Simulation summary

At the DFT-PBEsol level, Ge8SiC (space group Imm2) ((001) plane strained biaxially by -3.6%) shows a lowest optical phonon frequency at Γ (imaginary shown as negative) of 53.61 cm⁻¹.
At the hybrid DFT (HSE06) level, MgLi2SiTe4 (space group I-42m) shows a lowest optical phonon frequency at Γ (imaginary shown as negative) of 51.14 cm⁻¹.
At the DFT (r2SCAN) level, YLuPAsO8 (space group I-4m2) shows a lowest optical phonon frequency at Γ (imaginary shown as negative) of 104.0 cm⁻¹, a relative permittivity εr (electronic contribution, averaged over directions) of 3.262, a zero-frequency electronic refractive index (directional average) of 1.806 and a ne − no of 0.102.
At the DFT-PBEsol level, ruthenium tungsten nitride (RuW2N3) (space group Cm) shows a lowest optical phonon frequency at Γ (imaginary shown as negative) of 100.8 cm⁻¹, an electron-phonon coupling strength λ of 0.476 and a conduction-electron mean free path at 300 K of 4.555 nm.
According to PET-OMat-S (machine-learned potential), lanthanum cobalt germanide (La2CoGe) (space group R3m) (at the lattice parameters of La2CoSi) has a lowest optical phonon frequency at Γ (imaginary shown as negative) of 43.85 cm⁻¹.
At the DFT-PBEsol level, cesium rubidium iridium oxide (Cs2RbIrO6) (space group Fm-3m) shows a lowest optical phonon frequency at Γ (imaginary shown as negative) of 25.38 cm⁻¹.
At the PET-OMat-S (machine-learned potential) level, FeN4 (space group P-1) (-3% biaxial strain in the (001) plane, other dimensions held) shows a lowest optical phonon frequency at Γ (imaginary shown as negative) of 397.3 cm⁻¹.
According to PET-OMAD-S (machine-learned potential), InAl3N3As (space group P3m1) has a lowest optical phonon frequency at Γ (imaginary shown as negative) of 73.30 cm⁻¹.